First-principles data

PBEsol gives GaPtZrLi in F-43m a hole mass (harmonic mean over directions) of 0.685 m_e, a shear modulus (Hill average) of 69.88 GPa, a Young's modulus (Hill average) of 180.2 GPa, an elastic constant C11 of 194.8 GPa and an elastic constant C12 of 116.8 GPa.
revTPSS gives GaHg2NaS4 in I-42m (+2.25% equibiaxial strain in (001)) a hole mass (harmonic mean over directions) of 0.333 m_e, an energy relative to the unstrained cell of 2.476 meV/atom and a mean in-plane stress, positive in tension of 0.710 GPa.
BEEF-vdW predicts that SrBe2As2 in I4/mmm has a hole mass (harmonic mean over directions) of 0.198 m_e, a shear modulus (Hill average) of 28.62 GPa, a Young's modulus (Hill average) of 74.09 GPa, an elastic constant C11 of 151.9 GPa and an elastic constant C12 of 8.75 GPa.
TM gives Ti2Al2O7 in C2/c (P = 3 GPa) (remark: doubtful) a hole mass (harmonic mean over directions) of 2.914 m_e.
vdW-DF gives cesium dichlorobromide in P6_3/mmc (+1% equibiaxial strain in (0001)) (remark: doubtful) a hole mass (harmonic mean over directions) of 2.419 m_e.
PBEsol predicts that AlKTe2 in I-42d has a hole mass (harmonic mean over directions) of 0.475 m_e, an elastic constant C11 of 49.14 GPa, an elastic constant C12 of 18.33 GPa, an elastic constant C13 of 14.29 GPa and an elastic constant C33 of 15.93 GPa.
r2SCAN+rVV10 gives C2H6Cl5TaTe in Cmc2_1 (P = 2 GPa) a hole mass (harmonic mean over directions) of 1.376 m_e.
HSE06 gives C4H10Cl2N10Zn in C2/c (remark: doubtful) a hole mass (harmonic mean over directions) of 9.232 m_e.